Computed values

compound; space group; method; remark; bulk modulus [GPa]
SrV6O11; Cmcm; r²SCAN+U; "In frozen waves, with the same functional and other k-points, the mode nearest to the one at 644i cm⁻¹ lies at 509i, so that frequency is doubtful; In frozen waves, with the same functional and other k-points, the mode nearest to the one at 613i cm⁻¹ lies at 509i, so that frequency is doubtful; In frozen waves, with the same functional and other k-points, the mode nearest to the one at 311i cm⁻¹ lies at 245i, so that frequency is doubtful; In frozen waves, with the same functional and other k-points, the mode nearest to the one at 309i cm⁻¹ lies at 245i, so that frequency is doubtful"; 197